| formula | space group | functional | result |
|---|---|---|---|
| Rb2PdAs2 | Cmcm, #63 | r²SCAN+rVV10 | volume of the conventional unit cell (Z = 4) 600.4 Å³ |
| BaNi3Si2 | P6_3/mmc, #194 | r2SCAN | volume of the conventional unit cell 201.6 Å³; number of formula units Z 2; volume per atom 16.80 Å³ |
| Hf6NiGa2 | P-62m, #189 | r2SCAN | volume of the conventional unit cell (Z = 1) 171.6 Å³; volume per atom 19.06 Å³ |
| Pt2Cd3Ga | Pn-3m, #224 | PET-OMAD-S (machine-learned potential) | volume of the conventional unit cell (Z = 2) 244.4 Å³ |
| HfGe2N4 | I-42d, #122 | PBEsol | volume of the conventional unit cell (28 atoms) 322.2 Å³ |
| Ni2AgIn2 | P3m1, #156 | r²SCAN+rVV10 | volume of the conventional unit cell (Z = 1) 83.44 Å³ |
| CuCN2 (copper(II) cyanamide) | Cmcm, #63 | r2SCAN | volume of the conventional unit cell (16 atoms) 175.4 Å³ |
| MgTc | Pm-3m, #221 | r²SCAN+rVV10 | volume of the conventional unit cell (Z = 1) 32.72 Å³ |
| NbAu2Zn3 | P4/mmm, #123 | r2SCAN | volume of the conventional unit cell 94.39 Å³; number of atoms in the cell 6 |
| elpasolite K2NaFeF6 | - | r²SCAN+U | volume of the conventional unit cell (Z = 4) 570.0 Å³ |
| Au2AgNiIn2 | C2, #5 | r2SCAN | volume of the conventional unit cell 219.5 Å³; number of formula units Z 2 |
| SrLaPt2Ga2 | P-3m1 | PBEsol | volume of the conventional unit cell (Z = 1) 136.5 Å³ |
| La3Rh4Ga4 | C2/m, #12 | r2SCAN | volume of the conventional unit cell 460.7 Å³; number of formula units Z 2 |
| Sr8AuIn2 | C2/m, #12 | r2SCAN | volume of the conventional unit cell 875.2 Å³; number of formula units Z 2 |
| Ti2TaSi3 | P2/m | MACE-MPA-0 (machine-learned potential) | volume of the conventional unit cell 88.65 Å³; number of atoms in the cell 6 |
| Cs2LiAlH6 | Fm-3m, #225 | r2SCAN | volume of the conventional unit cell 602.4 Å³; number of atoms in the cell 40 |